Simulation summary

* InGaSe2 (space group P-6m2): SevenNet-0+D3(BJ) (machine-learned potential) unit cell volume 218.5 Å³, number of formula units Z 2